CaSn2Bi2 (R-3m) by PBEsol -> conventional cell volume (hexagonal axes, Z = 3) 471.7 Å³
CaCu4P2 (R-3m) by HSE06 -> conventional cell volume (hexagonal axes) 316.5 Å³, number of atoms in the cell 21, volume per atom 15.07 Å³
SeZr2 (P63/mmc) by SCAN -> conventional cell volume (Z = 2) 130.9 Å³
ILa2Mn2 (P63/mmc) by PBE -> conventional cell volume (Z = 2) 269.3 Å³
NiAs-type NiSb by PW91 -> conventional cell volume (Z = 2) 70.36 Å³
ZnWO4 (I41/a) by r²SCAN -> conventional cell volume (Z = 4) 268.0 Å³, volume per atom 11.17 Å³
CoIrTa (Pmm2) by PBEsol -> conventional cell volume (12 atoms) 165.6 Å³, volume per atom 13.80 Å³
NiSnO3 (R-3) by B3LYP -> conventional cell volume (hexagonal axes) 343.2 Å³, number of formula units Z 6